| Compound | Symmetry | Functional | Result |
|---|---|---|---|
| claudetite II (diarsenic trioxide) | P2_1/c | r2SCAN+D4 | volume of the conventional unit cell 336.4 Å³; number of formula units Z 4 |
| monoclinic Sn8Ge4Pb3Si | Pm | DFT (r2SCAN) | cell volume V (Z = 1) 511.1 Å³; volume per atom 31.94 Å³ |
| rhombohedral GeSiCSn | R3m | DFT (PBEsol) | volume of the conventional unit cell (hexagonal axes, 12 atoms) 221.3 Å³; volume per atom 18.44 Å³ |
| orthorhombic FeBa4O5 | Immm | r2SCAN+U | unit cell volume (Z = 2) 381.8 Å³ |
| zinc-blende gallium monophosphide | F-43m | GFN1-xTB (tight binding) | unit cell volume 180.2 Å³; number of atoms in the cell 8; volume per atom 22.53 Å³ |
| ThRu2 | Fd-3m | DFT (r2SCAN) | volume of the unit cell (Z = 8) 445.7 Å³; volume per atom 18.57 Å³ |
| LuAl3Se6 | P-31m | r2SCAN+rVV10 | unit-cell volume 506.8 Å³; number of formula units Z 2 |
| tetragonal GaAlCu2Se4 | I-4 | DFT (PBE) | volume of the unit cell (16 atoms) 359.0 Å³ |
| tetragonal WSi2O7 | P4_2/mmc | r2SCAN+rVV10 | unit-cell volume (20 atoms) 321.0 Å³ |
| tetragonal TiHfN2 | P4/mmm | DFT (PBEsol) | unit cell volume 41.92 Å³; number of formula units Z 1 |
| wurtzite cadmium(II) selenide | P6_3mc | DFT (r2SCAN) | unit cell volume (Z = 2) 115.0 Å³ |
| tetragonal Ga6Pd | P4/mmm | DFT (r2SCAN) | unit-cell volume (7 atoms) 124.4 Å³ |
| trigonal Sn2GeS3 | P-3m1 | DFT (PBE) | cell volume V 139.7 Å³; number of atoms in the cell 6; volume per atom 23.28 Å³ |
| rhombohedral ZrY2N2 | R-3m | optB88-vdW | unit-cell volume (hexagonal axes, Z = 3) 254.2 Å³ |
| rhombohedral SnZrSi8C10 | R3m | PET-MAD-S 1.6 (machine-learned potential) | unit-cell volume (hexagonal axes, Z = 3) 689.5 Å³ |
| orthorhombic SnSi3C4 | Pmm2 | PBE+D3(BJ) | conventional cell volume 93.54 Å³; number of atoms in the cell 8; volume per atom 11.69 Å³ |